formula, symmetry, method, result
Sn7Se5Te2, R-3m, DFT (PBEsol), volume of the unit cell (hexagonal axes) 1159 Å³; number of atoms in the cell 42; volume per atom 27.59 Å³
Li8Cu5O10, Cm, DFT (r2SCAN), volume of the unit cell 447.6 Å³; number of atoms in the cell 46; volume per atom 9.730 Å³
Mg2CdZnTe4, Pm, DFT (r2SCAN), volume of the unit cell 262.0 Å³; number of atoms in the cell 8; volume per atom 32.74 Å³
LaMg9Ga3, C2/m, DFT (r2SCAN), volume of the unit cell (Z = 2) 561.6 Å³
HfTiV2N4, R3m, DFT (PBEsol), volume of the unit cell (hexagonal axes) 225.7 Å³; number of atoms in the cell 24; volume per atom 9.406 Å³
CaCu, Pm-3m, LAK, volume of the unit cell 46.34 Å³; number of atoms in the cell 2
Ca2CuO2Br2, I4/mmm, PBE+D3(BJ), volume of the unit cell (14 atoms) 250.7 Å³
Li4Ba2CaSi2N6, C2/m, DFT (r2SCAN), volume of the unit cell (Z = 2) 387.9 Å³
BiAl2O5, Pmc21, r²SCAN+rVV10, volume of the unit cell (Z = 4) 338.6 Å³
BaAlSn3, Cm, DFT (r2SCAN), volume of the unit cell 623.8 Å³; number of atoms in the cell 20
CdNi2O3, P-3m1, r²SCAN+U, volume of the unit cell 62.16 Å³; number of formula units Z 1
NiAsSe, P213, DFT (r2SCAN), volume of the unit cell (12 atoms) 199.4 Å³
FePt, Cm, DFT (r2SCAN), volume of the unit cell 168.5 Å³; number of formula units Z 6
V5Al3N, P63/mcm, DFT (r2SCAN), volume of the unit cell 233.3 Å³; number of formula units Z 2; volume per atom 12.96 Å³
MnGe2, Pmmm, DFT (r2SCAN), volume of the unit cell 49.47 Å³; number of atoms in the cell 3
Ti2VSnB4, P-6m2, DFT (r2SCAN), volume of the unit cell 86.56 Å³; number of formula units Z 1; volume per atom 10.82 Å³